LiYP$_{4}$O$_{12}$ (C2/c) / DFT (r2SCAN) / mean on site force constant (Li): 68 N/m / mean on site force constant (Y): 205 N/m / mean on site force constant (P): 1045 N/m / mean on site force constant (O): 395 N/m
intermetallic Ni$_{4}$Mg$_{3}$In$_{5}$ (P$\bar{4}$3m) / hybrid DFT (HSE06) / calculated band gap: 0.0 eV
SrScTiPt2 (I-4m2) / DFT (r2SCAN) / log moment slope with log volume: 3.99 / hydrostatic bulk modulus: 95.2 GPa
Sr2CoTaO6 (Fm-3m, #225), vacancy on the Ta sublattice (V_Ta), in the growth limit that most favours this defect / r2SCAN with HSE06 band edges / formation energy with Fermi level at valence band top (charge -5): 15.22 eV